According to vdW-DF-cx, alpha-GeSe (No. 62) has a cell volume of 179.5 Å³ and a number of formula units Z of 4.

At the r2SCAN meta-GGA level, AlSbO₄ (No. 13) shows a cell volume (Z = 2) of 119.9 Å³.

At the B3LYP level, A15 IrV₃ (No. 223) shows a cell volume (Z = 2) of 109.2 Å³.

According to r2SCAN+rVV10, ScInHfSe4 (P21/m) has a cell volume of 358.8 Å³ and a number of atoms in the cell of 14.

At the r2SCAN meta-GGA level, AlAgTe₂ (No. 156) shows a cell volume of 108.0 Å³ and a number of formula units Z of 1.

At the r2SCAN meta-GGA level, V₂Ba₂O₅ (No. 123) shows a cell volume (9 atoms) of 122.7 Å³.

At the HSE06+D3 level, InCd₂AgS₄ (No. 8) shows a cell volume (Z = 2) of 385.9 Å³.

According to HSE06 hybrid DFT, ZnEu (No. 123) has a cell volume (2 atoms) of 56.61 Å³ and a volume per atom of 28.30 Å³.